Simulation summary

| Crystal | Symmetry | Theory | Result |
|---|---|---|---|
| NbPd4Zn5 | P4/mmm | DFT (r2SCAN) | volume of the unit cell 143.3 Å³; number of formula units Z 1 |
| GaSb | P42/mnm | DFT (LDA) | volume of the unit cell (Z = 4) 233.9 Å³ |
| ScTiPd4Al2 | P4/mmm | DFT (r2SCAN) | volume of the unit cell (Z = 1) 123.7 Å³; volume per atom 15.46 Å³ |
| ScInGa2O6 | R3 | DFT (LDA) | volume of the unit cell (hexagonal axes, 30 atoms) 318.5 Å³; volume per atom 10.62 Å³ |
| TaNiGa | Cmcm | vdW-DF3-opt1 | volume of the unit cell 168.3 Å³; number of atoms in the cell 12 |
| fcc cobalt | - | PET-OMat-S (machine-learned potential) | volume of the unit cell 43.47 Å³; number of atoms in the cell 4 |
| ordered In0.5Ga0.5F3 | R-3 | DFT (r2SCAN) | volume of the unit cell (hexagonal axes) 311.5 Å³; number of atoms in the cell 24 |
| ZrNbN2 | P4/mmm | PET-OMat-S (machine-learned potential) | volume of the unit cell 46.28 Å³; number of formula units Z 1; volume per atom 11.57 Å³ |
| A15 Nb3Pt | Pm-3n | hybrid DFT (HSE06) | volume of the unit cell 136.2 Å³; number of formula units Z 2 |
| SrCuAs | P63/mmc | hybrid DFT (HSE06) | volume of the unit cell 135.3 Å³; number of formula units Z 2; volume per atom 22.55 Å³ |
| TiTaO4 | I41md | r2SCAN+U | volume of the unit cell (Z = 4) 274.1 Å³; volume per atom 11.42 Å³ |
| HfZrCu3 | Cmcm | r2SCAN+SOC | volume of the unit cell (20 atoms) 317.4 Å³ |
| PdBrCl | Cc | DFT (LDA) | volume of the unit cell 265.5 Å³; number of formula units Z 4 |
| Nb3SnP2 | P-6m2 | DFT (r2SCAN) | volume of the unit cell 104.6 Å³; number of atoms in the cell 6 |
| In2B5N4As3 | Cm | MACE-MPA-0 (machine-learned potential) | volume of the unit cell 394.0 Å³; number of atoms in the cell 28 |
| Li2SrBe4O6 | P4/ncc | DFT (r2SCAN) | volume of the unit cell (52 atoms) 454.5 Å³ |